Within r²SCAN+rVV10 shifted to the HSE06 gap, C8H24FeN2Se10Sn4 [I-4, no. 82] is found to have a refractive index at long wavelengths of 2.16, an electronic permittivity of 4.66, a refractive index at 589 nm of 2.50, a birefringence at long wavelengths of 0.035, a birefringence at 589 nm of 0.103 and an onset of direct absorption at 1 per μm of 2.06 eV.
Within r²SCAN shifted to the HSE06 gap, K4V2O3(SO4)4 [P-1, no. 2] is found to have a refractive index at long wavelengths of 1.68, an electronic permittivity of 2.83, a refractive index at 589 nm of 1.72, a birefringence at long wavelengths of 0.050, a birefringence at 589 nm of 0.047 and a Abbe number of 23.
Within r²SCAN shifted to the HSE06 gap, Ag9GaS6 [P1, no. 1] is found to have a refractive index at long wavelengths of 2.92, an electronic permittivity of 8.53, a refractive index at 589 nm of 3.05, a birefringence at long wavelengths of 0.077, a birefringence at 589 nm of 0.132 and an onset of direct absorption at 1 per μm of 0.98 eV.
Within r²SCAN shifted to the HSE06 gap, Ba2CaIn2O6 [I4/mmm, no. 139] is found to have a refractive index at long wavelengths of 1.97, an electronic permittivity of 3.88, a refractive index at 589 nm of 2.03, a birefringence at long wavelengths of 0.025, a birefringence at 589 nm of 0.030 and an onset of direct absorption at 1 per μm of 3.17 eV.
Within r²SCAN shifted to the HSE06 gap, LiMgHgBi [F-43m, no. 216] (remark: The value of refractive_index_at_long_wavelengths lies beyond what a crystal can have, so it's doubtful) is found to have a refractive index at long wavelengths of 9.74, an electronic permittivity of 94.9, a refractive index at 589 nm of 1.94, an onset of direct absorption at 1 per μm of 0.17 eV, a calculated onset above band gap of 0.04 eV and an onset of direct absorption at 10 per μm of 0.48 eV.
Within r²SCAN+rVV10 shifted to the HSE06 gap, C20H8CoN6S8 [P-1, no. 2] is found to have a refractive index at long wavelengths of 2.33, an electronic permittivity of 5.43, a refractive index at 589 nm of 2.44, a birefringence at long wavelengths of 0.376, a birefringence at 589 nm of 1.283 and an onset of direct absorption at 1 per μm of 1.24 eV.
Within r²SCAN+U+rVV10 shifted to the HSE06 gap, Mn3SnBr8 [R-3m, no. 166] is found to have a refractive index at long wavelengths of 2.06, an electronic permittivity of 4.23, a refractive index at 589 nm of 2.13, a birefringence at long wavelengths of 0.081, a birefringence at 589 nm of 0.095 and a Abbe number of 19.
Within r²SCAN+rVV10 shifted to the HSE06 gap, RbAgBr6 [P-1, no. 2] is found to have a refractive index at long wavelengths of 2.23, an electronic permittivity of 4.98, a refractive index at 589 nm of 2.68, a birefringence at long wavelengths of 1.291, a birefringence at 589 nm of 2.107 and an onset of direct absorption at 1 per μm of 2.18 eV.
KRaYB6O12 [R3, no. 146] was studied in r²SCAN shifted to the HSE06 gap, where its refractive index at long wavelengths equals 1.62, its electronic permittivity equals 2.64, its refractive index at 589 nm equals 1.64, its birefringence at long wavelengths equals 0.076, its birefringence at 589 nm equals 0.079 and its Abbe number equals 70.
Within r²SCAN shifted to the HSE06 gap, Ca2SnS4 [Pbam, no. 55] is found to have a refractive index at long wavelengths of 2.44, an electronic permittivity of 5.93, a refractive index at 589 nm of 2.67, a birefringence at long wavelengths of 0.064, a birefringence at 589 nm of 0.183 and an onset of direct absorption at 1 per μm of 2.22 eV.
Ba4MnGa2S6F4 [Cmce, no. 64] was studied in r²SCAN shifted to the HSE06 gap, where its refractive index at long wavelengths equals 2.03, its electronic permittivity equals 4.12, its refractive index at 589 nm equals 2.09, its birefringence at long wavelengths equals 0.040, its birefringence at 589 nm equals 0.051 and its Abbe number equals 26.
Er2MoO6 [C2/c, no. 15] was studied in r²SCAN shifted to the HSE06 gap, where its refractive index at long wavelengths equals 2.14, its electronic permittivity equals 4.59, its refractive index at 589 nm equals 2.21, its birefringence at long wavelengths equals 0.107, its birefringence at 589 nm equals 0.122 and its Abbe number equals 24.
Within r²SCAN+U shifted to the HSE06 gap, CeMnO(AsO4) [C2/c] is found to have a refractive index at long wavelengths of 1.72, an electronic permittivity of 2.96, a refractive index at 589 nm of 1.74, a birefringence at long wavelengths of 0.109, a birefringence at 589 nm of 0.114 and an onset of direct absorption at 1 per μm of 4.76 eV.
Experiment gives P (black phosphorus, Cmce) a size of the birefringence of 0.245 (at 520 nm). Experiment gives P (white, cubic, I-43m) a refractive index of 2.1463. Within r²SCAN+rVV10 shifted to the HSE06 gap, P [P-3m1, no. 164] is found to have a refractive index at long wavelengths of 2.98, an electronic permittivity of 8.87, a refractive index at 589 nm of 3.29, a birefringence at long wavelengths of 0.660, a birefringence at 589 nm of 0.792 and an onset of direct absorption at 1 per μm of 2.46 eV.
Within r²SCAN+rVV10 shifted to the HSE06 gap, C4H5N3 [Cmc21, no. 36] is found to have a refractive index at long wavelengths of 1.66, an electronic permittivity of 2.75, a refractive index at 589 nm of 1.68, a birefringence at long wavelengths of 0.134, a birefringence at 589 nm of 0.142 and a Abbe number of 50.
When Sr2CoSi2O7 (P-421m) is measured, the refractive index is 1.6766 (at 589 nm, greatest principal value). melilite Sr2CoSi2O7 was studied in r²SCAN+U shifted to the HSE06 gap, where its refractive index at long wavelengths equals 1.68, its electronic permittivity equals 2.82, its refractive index at 589 nm equals 1.70, its birefringence at long wavelengths equals 0.001, its birefringence at 589 nm equals 0.003 and its Abbe number equals 55.
Within r²SCAN shifted to the HSE06 gap, Rb6Si2O7 [P21/c, no. 14] is found to have a refractive index at long wavelengths of 1.61, an electronic permittivity of 2.58, a refractive index at 589 nm of 1.62, a birefringence at long wavelengths of 0.005, a birefringence at 589 nm of 0.006 and a Abbe number of 55.
Within r²SCAN+rVV10 shifted to the HSE06 gap, KNdTe2 [R-3m, no. 166] is found to have a refractive index at long wavelengths of 2.50, an electronic permittivity of 6.26, a refractive index at 589 nm of 2.83, a birefringence at long wavelengths of 0.181, a birefringence at 589 nm of 0.333 and an onset of direct absorption at 1 per μm of 2.69 eV.
Within r²SCAN shifted to the HSE06 gap, Y2TiS5 [Pnma, no. 62] is found to have a refractive index at long wavelengths of 3.01, an electronic permittivity of 9.03, a refractive index at 589 nm of 3.59, a birefringence at long wavelengths of 0.169, a birefringence at 589 nm of 0.480 and an onset of direct absorption at 1 per μm of 1.88 eV.
RbK3Cd2Pb2 [Pm, no. 6] was studied in r²SCAN shifted to the HSE06 gap, where its refractive index at long wavelengths equals 3.70, its electronic permittivity equals 13.7, its refractive index at 589 nm equals 3.05, its birefringence at long wavelengths equals 0.910, its birefringence at 589 nm equals 1.351 and its onset of direct absorption at 1 per μm equals 0.54 eV.
Be2CoF6 [C2/c, no. 15] was studied in r²SCAN+U shifted to the HSE06 gap, where its refractive index at long wavelengths equals 1.40, its electronic permittivity equals 1.95, its refractive index at 589 nm equals 1.40, its birefringence at long wavelengths equals 0.007, its birefringence at 589 nm equals 0.007 and its Abbe number equals 100.
AgBiP2S6 [P-1, no. 2] was studied in r²SCAN shifted to the HSE06 gap+SOC, where its refractive index at long wavelengths equals 2.84, its electronic permittivity equals 8.09, its refractive index at 589 nm equals 3.32, its birefringence at long wavelengths equals 0.178, its birefringence at 589 nm equals 0.226 and its onset of direct absorption at 1 per μm equals 1.93 eV.
Within r²SCAN shifted to the HSE06 gap, YSc2IO8 [Cmmm, no. 65] is found to have a refractive index at long wavelengths of 1.95, an electronic permittivity of 3.79, a refractive index at 589 nm of 1.98, a birefringence at long wavelengths of 0.112, a birefringence at 589 nm of 0.116 and a Abbe number of 34.
Within r²SCAN+U shifted to the HSE06 gap, NbWO5 [C2/c, no. 15] is found to have a refractive index at long wavelengths of 2.57, an electronic permittivity of 6.60, a refractive index at 589 nm of 2.81, a birefringence at long wavelengths of 0.466, a birefringence at 589 nm of 0.613 and an onset of direct absorption at 1 per μm of 2.39 eV.
Experiment gives MnS (alabandite, Fm-3m) a refractive index of 2.7 (at 671 nm). Experiment gives MnS (α) an electronic permittivity of 6.8 (polycrystal, polished pressed powder, infrared reflectivity dispersion analysis). Within r²SCAN shifted to the HSE06 gap, MnS [Amm2, no. 38] is found to have a refractive index at long wavelengths of 2.44, an electronic permittivity of 5.95, a refractive index at 589 nm of 2.62, a birefringence at long wavelengths of 0.105, a birefringence at 589 nm of 0.135 and an onset of direct absorption at 1 per μm of 2.87 eV.
Within r²SCAN shifted to the HSE06 gap, CaBiO3 [C2/c, no. 15] is found to have a refractive index at long wavelengths of 2.38, an electronic permittivity of 5.64, a refractive index at 589 nm of 2.94, a birefringence at long wavelengths of 0.100, a birefringence at 589 nm of 0.302 and an onset of direct absorption at 1 per μm of 2.25 eV.
Pb2PaCl8 [C2/m, no. 12] was studied in r²SCAN+rVV10 shifted to the HSE06 gap, where its refractive index at long wavelengths equals 1.87, its electronic permittivity equals 3.48, its refractive index at 589 nm equals 1.90, its birefringence at long wavelengths equals 0.092, its birefringence at 589 nm equals 0.099 and its Abbe number equals 31.
C15H15O2RuS [P-1, no. 2] was studied in r²SCAN+rVV10 shifted to the HSE06 gap, where its refractive index at long wavelengths equals 1.90, its electronic permittivity equals 3.62, its refractive index at 589 nm equals 1.97, its birefringence at long wavelengths equals 0.211, its birefringence at 589 nm equals 0.266 and its Abbe number equals 17.
Within r²SCAN shifted to the HSE06 gap+SOC, Cs3K2AuBi2 [R-3m, no. 166] is found to have a refractive index at long wavelengths of 2.82, an electronic permittivity of 7.95, a refractive index at 589 nm of 3.40, a birefringence at long wavelengths of 0.602, a birefringence at 589 nm of 0.943 and an onset of direct absorption at 1 per μm of 1.25 eV.
Within r²SCAN+U shifted to the HSE06 gap, La2U2O7 [Fd-3m] is found to have a refractive index at long wavelengths of 2.21, an electronic permittivity of 4.90, a refractive index at 589 nm of 2.00, an onset of direct absorption at 1 per μm of 1.04 eV, a calculated onset above band gap of 0.11 eV and an onset of direct absorption at 10 per μm of 5.25 eV.
K2CdZrO4 [P2/m, no. 10] was studied in r²SCAN shifted to the HSE06 gap, where its refractive index at long wavelengths equals 1.90, its electronic permittivity equals 3.62, its refractive index at 589 nm equals 1.94, its birefringence at long wavelengths equals 0.113, its birefringence at 589 nm equals 0.128 and its Abbe number equals 32.
Np(BH4)3 [Fm-3c, no. 226] was studied in r²SCAN shifted to the HSE06 gap, where its refractive index at long wavelengths equals 1.64, its electronic permittivity equals 2.69, its refractive index at 589 nm equals 1.68, its Abbe number equals 21, its onset of direct absorption at 1 per μm equals 3.55 eV and its calculated onset above band gap equals 0.07 eV.